{"formula": "NaNpO6Ra2", "sg": "Fm-3m, No. 225", "xc": "r2SCAN", "energy above the convex hull [meV atom⁻¹]": 0.0, "cohesion energy [eV per atom]": 5.40, "ρ [g/cc]": 8.20, "formation energy per atom including spin-orbit coupling [eV per atom]": -2.902}